formula, space group, system, functional, remark, result
BaCaSi, No. 189, -, r2SCAN, -, heat of formation -0.48 eV per atom
α-quartz SiO2, No. 154, pair made of a Hf atom occupying a Si lattice site and interstitial H, HSE06, -, total magnetisation (charge state +1) 0 μ_B; total magnetisation (charge state -1) 0 μ_B
amorphous GeAsTe (atomic ratio Ge:As:Te = 20:50:30), -, -, r2SCAN+rVV10, a learned potential made the glass; this method failed its lab check; its conductivities tend to be low, κ_AF at 300 K 0.155 W/mK; thermal diffusivity D at T = 300 K 0.114 mm²/s
Co8Rh2Pt, No. 12, -, r2SCAN, -, Co 3d partial density of states at the Fermi level per eV per Co atom 0.74; Rh 4d partial density of states at the Fermi level per eV per Rh atom 0.66; Pt 5d partial density of states at the Fermi level per eV per Pt atom 0.33